First-principles data

Task: estimate the r²SCAN+U result for VWO4 (No. 65).
Answer: shear elastic modulus 92.1 GPa, E-modulus 245 GPa, transverse contraction ratio 0.33, density 7.57 g/cc, bulk modulus 238 GPa and A_U 2.4